Simulation summary

Experiment gives unstrained LiNbO3 (R3c) a refractive index of 2.23.
Q: What does HSE06+BSE give for ilmenite-type lithium metaniobate ((0001) biaxial strain, ε = -0.5%)?
A: The binding energy of the lowest zero-momentum exciton is 0.989 eV, the energy of the lowest optically active exciton is 4.553 eV and the real part of the complex refractive index at 589 nm with excitonic effects is 2.216.

Task: estimate the HSE06+BSE result for NaScAg2Cl6 (R3) (-0.75% biaxial strain in the (0001) plane).
Answer: binding energy of the lowest zero-momentum exciton 1.110 eV, energy of the lowest optically active exciton 3.265 eV and real part of the complex refractive index at 589 nm with excitonic effects 1.944

Task: estimate the HSE06+BSE result for Mg2AlBiO6 (R3) (+0.8% biaxial strain in the (0001) plane).
Answer: binding energy of the lowest zero-momentum exciton 0.539 eV and real part of the complex refractive index at 589 nm with excitonic effects 2.216

Task: estimate the HSE06+BSE result for NaMnCl3 (R-3).
Answer: binding energy of the lowest zero-momentum exciton 1.050 eV, energy of the lowest optically active exciton 4.929 eV and real part of the complex refractive index at 589 nm with excitonic effects 1.743

In experiments on unstrained MgCO3 (trigonal), the refractive index is 1.7 (at 589 nm, higher of two listed values).
Q: What does G0W0+BSE give for MgCO3 (P321) (+2% uniaxial strain along [0001])?
A: The binding energy of the lowest zero-momentum exciton is 3.116 eV, the energy of the lowest optically active exciton is 7.130 eV and the real part of the complex refractive index at 589 nm with excitonic effects is 1.644.

Task: estimate the HSE06+BSE result for orthorhombic NaYLuF₇ (Amm2, No. 38) (remark: doubtful).
Answer: binding energy of the lowest zero-momentum exciton 3.393 eV, energy of the lowest optically active exciton 5.177 eV and real part of the complex refractive index at 589 nm with excitonic effects 1.515